## rhombohedral La2MgPt6B (R-3m, #166)
r2SCAN meta-GGA results
ħω_p (intraband, unscreened): 2.88 eV
minimum principal-axis bare plasma energy ħω_p,min: 1.74 eV
lowest plasmon frequency: 12.67 eV
percentage of solar radiation absorbed by an opaque slab: 48 %
VLT (10 nm film): 23 %
hyperbolic spectral bandwidth Δ(ħω): 0.00 eV

## tetragonal YScPdAg (P4mm, #99)
r2SCAN meta-GGA results
ħω_p (intraband, unscreened): 5.62 eV
minimum principal-axis bare plasma energy ħω_p,min: 5.32 eV
lowest plasmon frequency: 11.24 eV
plasmonic figure of merit −ε′/ε″ at 633 nm: 0.53
percentage of solar radiation absorbed by an opaque slab: 39 %
VLT (10 nm film): 52 %

## Nb12Sn3Bi (Pmmm)
r2SCAN meta-GGA results
ħω_p (intraband, unscreened): 2.86 eV
minimum principal-axis bare plasma energy ħω_p,min: 2.80 eV
lowest plasmon frequency: 19.16 eV
percentage of solar radiation absorbed by an opaque slab: 40 %
VLT (10 nm film): 18 %
hyperbolic spectral bandwidth Δ(ħω): 0.00 eV

## monoclinic Ni7Ge8 (P2/m, #10)
r2SCAN meta-GGA results
ħω_p (intraband, unscreened): 4.22 eV
minimum principal-axis bare plasma energy ħω_p,min: 2.51 eV
lowest plasmon frequency: 18.73 eV
plasmonic figure of merit −ε′/ε″ at 633 nm: 0.09
percentage of solar radiation absorbed by an opaque slab: 41 %
VLT (10 nm film): 24 %

## La4PdAu3 (Pmm2)
r2SCAN meta-GGA results
ħω_p (intraband, unscreened): 3.88 eV
minimum principal-axis bare plasma energy ħω_p,min: 3.48 eV
lowest plasmon frequency: 11.74 eV
plasmonic figure of merit −ε′/ε″ at 633 nm: 0.55
percentage of solar radiation absorbed by an opaque slab: 40 %
VLT (10 nm film): 40 %

## monoclinic La4PdPTe2 (P2/m, #10)
r²SCAN+rVV10 results
ħω_p (intraband, unscreened): 2.00 eV
minimum principal-axis bare plasma energy ħω_p,min: 1.44 eV
lowest plasmon frequency: 11.16 eV
percentage of solar radiation absorbed by an opaque slab: 63 %
VLT (10 nm film): 48 %
hyperbolic spectral bandwidth Δ(ħω): 0.00 eV

## monoclinic BaPd3Si2 (C2/m, #12)
r2SCAN meta-GGA results
ħω_p (intraband, unscreened): 3.42 eV
minimum principal-axis bare plasma energy ħω_p,min: 2.48 eV
lowest plasmon frequency: 12.30 eV
plasmonic figure of merit −ε′/ε″ at 633 nm: 0.63
percentage of solar radiation absorbed by an opaque slab: 38 %
VLT (10 nm film): 40 %

## orthorhombic RhCu (Pmmn, #59)
r2SCAN meta-GGA results
ħω_p (intraband, unscreened): 5.13 eV
minimum principal-axis bare plasma energy ħω_p,min: 4.29 eV
lowest plasmon frequency: 23.18 eV
plasmonic figure of merit −ε′/ε″ at 633 nm: 0.59
percentage of solar radiation absorbed by an opaque slab: 28 %
VLT (10 nm film): 16 %

## BaPt2Sb2 (P21/m)
r2SCAN meta-GGA results
ħω_p (intraband, unscreened): 4.11 eV
minimum principal-axis bare plasma energy ħω_p,min: 2.46 eV
lowest plasmon frequency: 12.23 eV
plasmonic figure of merit −ε′/ε″ at 633 nm: 0.23
percentage of solar radiation absorbed by an opaque slab: 45 %
VLT (10 nm film): 41 %

## tetragonal Sr4GaAl (P4/mmm, #123)
r2SCAN meta-GGA results
ħω_p (intraband, unscreened): 3.24 eV
minimum principal-axis bare plasma energy ħω_p,min: 1.70 eV
lowest plasmon frequency: 9.58 eV
plasmonic figure of merit −ε′/ε″ at 633 nm: 0.94
percentage of solar radiation absorbed by an opaque slab: 39 %
VLT (10 nm film): 52 %

## rhombohedral Ca3Mg2Ag7 (R-3m, #166)
r2SCAN meta-GGA results
ħω_p (intraband, unscreened): 5.26 eV
minimum principal-axis bare plasma energy ħω_p,min: 4.77 eV
lowest plasmon frequency: 3.74 eV
spectral width of the transmission window above the plasmon: 0.00 eV
plasmonic figure of merit −ε′/ε″ at 633 nm: 3.0
percentage of solar radiation absorbed by an opaque slab: 16 %

## tetragonal EuGdMg2 (P4/mmm, #123)
r2SCAN meta-GGA results
ħω_p (intraband, unscreened): 2.34 eV
lowest plasmon frequency: 10.49 eV
plasmonic figure of merit −ε′/ε″ at 633 nm: 0.06
percentage of solar radiation absorbed by an opaque slab: 47 %
VLT (10 nm film): 35 %
mean interband ε″ (800–2500 nm): 27

## cubic TiCoPtZn (F-43m, #216)
r2SCAN meta-GGA results
ħω_p (intraband, unscreened): 3.36 eV
lowest plasmon frequency: 14.58 eV
percentage of solar radiation absorbed by an opaque slab: 47 %
VLT (10 nm film): 16 %
mean interband ε″ (800–2500 nm): 22

## orthorhombic CaCuZn (Pmma, #51)
r2SCAN meta-GGA results
ħω_p (intraband, unscreened): 6.31 eV
minimum principal-axis bare plasma energy ħω_p,min: 5.75 eV
lowest plasmon frequency: 10.88 eV
plasmonic figure of merit −ε′/ε″ at 633 nm: 2.0
percentage of solar radiation absorbed by an opaque slab: 24 %

## BaNiAl6 (P4/mmm)
r2SCAN meta-GGA results
ħω_p (intraband, unscreened): 4.56 eV
minimum principal-axis bare plasma energy ħω_p,min: 3.35 eV
lowest plasmon frequency: 12.74 eV
percentage of solar radiation absorbed by an opaque slab: 42 %
VLT (10 nm film): 21 %
hyperbolic spectral bandwidth Δ(ħω): 0.00 eV

## orthorhombic Ba3ZnIn (Cmcm, #63)
r²SCAN+rVV10 results
ħω_p (intraband, unscreened): 2.57 eV
minimum principal-axis bare plasma energy ħω_p,min: 1.42 eV
lowest plasmon frequency: 8.26 eV
plasmonic figure of merit −ε′/ε″ at 633 nm: 0.50
percentage of solar radiation absorbed by an opaque slab: 40 %
VLT (10 nm film): 34 %

## cubic SrAcZn2 (Fm-3m, #225)
r2SCAN meta-GGA results
ħω_p (intraband, unscreened): 4.58 eV
lowest plasmon frequency: 10.56 eV
plasmonic figure of merit −ε′/ε″ at 633 nm: 0.22
percentage of solar radiation absorbed by an opaque slab: 35 %
VLT (10 nm film): 21 %
mean interband ε″ (800–2500 nm): 34

## cubic Y3CBi (Pm-3m, #221)
r2SCAN meta-GGA results
ħω_p (intraband, unscreened): 4.60 eV
lowest plasmon frequency: 14.67 eV
plasmonic figure of merit −ε′/ε″ at 633 nm: 0.12
percentage of solar radiation absorbed by an opaque slab: 51 %
VLT (10 nm film): 53 %
mean interband ε″ (800–2500 nm): 17

## orthorhombic Tb2ReB6 (Pbam, #55)
r2SCAN meta-GGA results
ħω_p (intraband, unscreened): 2.32 eV
minimum principal-axis bare plasma energy ħω_p,min: 1.30 eV
lowest plasmon frequency: 19.02 eV
percentage of solar radiation absorbed by an opaque slab: 56 %
VLT (10 nm film): 31 %
hyperbolic spectral bandwidth Δ(ħω): 0.00 eV

## rhombohedral Mg4NiPt2 (R-3m, #166)
r2SCAN meta-GGA results
ħω_p (intraband, unscreened): 4.94 eV
minimum principal-axis bare plasma energy ħω_p,min: 4.44 eV
lowest plasmon frequency: 6.92 eV
plasmonic figure of merit −ε′/ε″ at 633 nm: 0.66
percentage of solar radiation absorbed by an opaque slab: 32 %
VLT (10 nm film): 30 %

## tetragonal ZrRuIrSn (I-4m2, #119)
r2SCAN meta-GGA results
ħω_p (intraband, unscreened): 4.60 eV
minimum principal-axis bare plasma energy ħω_p,min: 1.64 eV
lowest plasmon frequency: 15.81 eV
percentage of solar radiation absorbed by an opaque slab: 46 %
VLT (10 nm film): 18 %
hyperbolic spectral bandwidth Δ(ħω): 1.11 eV

## monoclinic Ta2Ga2Al (C2/c, #15)
r2SCAN meta-GGA results
ħω_p (intraband, unscreened): 3.76 eV
minimum principal-axis bare plasma energy ħω_p,min: 3.53 eV
lowest plasmon frequency: 18.45 eV
percentage of solar radiation absorbed by an opaque slab: 47 %
VLT (10 nm film): 23 %
hyperbolic spectral bandwidth Δ(ħω): 0.00 eV

## tetragonal Cs2PdAuBr6 (I4/mmm, #139)
r²SCAN+rVV10 results
ħω_p (intraband, unscreened): 3.36 eV
minimum principal-axis bare plasma energy ħω_p,min: 1.53 eV
lowest plasmon frequency: 2.65 eV
spectral width of the transmission window above the plasmon: 0.00 eV
plasmonic figure of merit −ε′/ε″ at 633 nm: 0.45
percentage of solar radiation absorbed by an opaque slab: 56 %

## hexagonal NiZn2Al6 (P-62m, #189)
r2SCAN meta-GGA results
ħω_p (intraband, unscreened): 7.27 eV
minimum principal-axis bare plasma energy ħω_p,min: 5.78 eV
lowest plasmon frequency: 15.85 eV
plasmonic figure of merit −ε′/ε″ at 633 nm: 0.46
percentage of solar radiation absorbed by an opaque slab: 25 %
VLT (10 nm film): 8 %

## tetragonal BaPtIn2Sn (I4mm, #107)
r2SCAN meta-GGA results
ħω_p (intraband, unscreened): 4.90 eV
minimum principal-axis bare plasma energy ħω_p,min: 4.69 eV
lowest plasmon frequency: 11.17 eV
plasmonic figure of merit −ε′/ε″ at 633 nm: 0.17
percentage of solar radiation absorbed by an opaque slab: 42 %
VLT (10 nm film): 27 %

## Ca2Cu3Si2 (C2/m)
r2SCAN meta-GGA results
ħω_p (intraband, unscreened): 4.06 eV
minimum principal-axis bare plasma energy ħω_p,min: 3.05 eV
lowest plasmon frequency: 14.00 eV
plasmonic figure of merit −ε′/ε″ at 633 nm: 0.26
percentage of solar radiation absorbed by an opaque slab: 46 %
VLT (10 nm film): 34 %

## tetragonal BaPd2InSn (P4/nmm, #129)
r2SCAN meta-GGA results
ħω_p (intraband, unscreened): 4.40 eV
minimum principal-axis bare plasma energy ħω_p,min: 2.45 eV
lowest plasmon frequency: 10.37 eV
plasmonic figure of merit −ε′/ε″ at 633 nm: 1.2
percentage of solar radiation absorbed by an opaque slab: 33 %
VLT (10 nm film): 47 %

## monoclinic Sr2Pd6AuSb (C2/m, #12)
r2SCAN meta-GGA results
ħω_p (intraband, unscreened): 3.20 eV
minimum principal-axis bare plasma energy ħω_p,min: 2.72 eV
lowest plasmon frequency: 8.84 eV
plasmonic figure of merit −ε′/ε″ at 633 nm: 0.11
percentage of solar radiation absorbed by an opaque slab: 44 %
VLT (10 nm film): 26 %

## rhombohedral SrNiPd2Ga4 (R-3m, #166)
r2SCAN meta-GGA results
ħω_p (intraband, unscreened): 5.35 eV
minimum principal-axis bare plasma energy ħω_p,min: 2.73 eV
lowest plasmon frequency: 13.23 eV
plasmonic figure of merit −ε′/ε″ at 633 nm: 0.13
percentage of solar radiation absorbed by an opaque slab: 39 %
VLT (10 nm film): 34 %

## monoclinic SrPtAg (P21/c, #14)
r2SCAN meta-GGA results
ħω_p (intraband, unscreened): 2.83 eV
minimum principal-axis bare plasma energy ħω_p,min: 2.45 eV
lowest plasmon frequency: 7.61 eV
percentage of solar radiation absorbed by an opaque slab: 50 %
VLT (10 nm film): 38 %
hyperbolic spectral bandwidth Δ(ħω): 0.00 eV

## orthorhombic La3Ni4 (Cmcm, #63)
r2SCAN meta-GGA results
ħω_p (intraband, unscreened): 2.41 eV
minimum principal-axis bare plasma energy ħω_p,min: 2.07 eV
lowest plasmon frequency: 12.27 eV
percentage of solar radiation absorbed by an opaque slab: 42 %
VLT (10 nm film): 19 %
hyperbolic spectral bandwidth Δ(ħω): 0.00 eV

## monoclinic Th6PSe3S2 (C2/m, #12)
r²SCAN+rVV10 results
ħω_p (intraband, unscreened): 4.50 eV
minimum principal-axis bare plasma energy ħω_p,min: 4.04 eV
lowest plasmon frequency: 13.47 eV
plasmonic figure of merit −ε′/ε″ at 633 nm: 1.6
percentage of solar radiation absorbed by an opaque slab: 33 %
VLT (10 nm film): 60 %